Formula & Space group & Theory & Remark & Formation energy [eV per atom] \\
\hline
tetragonal AuCuPbSe4Zn & I-4, No. 82 & r2SCAN+SOC & doubtful: it includes the strain energy of another functional's geometry & -0.30 \\